[r²SCAN] hexagonal magnesium iridium palladium silicide (Mg4IrPdSi2) (space group P-6m2), iridium-193 Mössbauer spectra: Ir isomer shift δ (vs. Ir metal) = 0.58 mm/s
[r²SCAN] tetragonal intermetallic VCrIr2 (space group P4/mmm), iridium-193 Mössbauer spectra: Ir isomer shift δ (vs. Ir metal) = 1.22 mm/s
[r²SCAN] hexagonal uranium iridium boride (UIr3B2) (space group P6/mmm), iridium-193 Mössbauer spectra: Ir isomer shift δ (vs. Ir metal) = 0.16 mm/s
[r²SCAN] tetragonal intermetallic Mg2IrPd (space group P4/mmm), iridium-193 Mössbauer spectra: Ir isomer shift δ (vs. Ir metal) = -0.35 mm/s
[r²SCAN] rhombohedral iridium platinum antimonide (IrPt3Sb8) (space group R-3), iridium-193 Mössbauer spectra: Ir isomer shift δ (vs. Ir metal) = -0.35 mm/s
[r²SCAN] Ti4Ir2O (space group Fd-3m), 193Ir Mössbauer spectrum: Ir isomer shift δ (vs. Ir metal) = 2.00 mm/s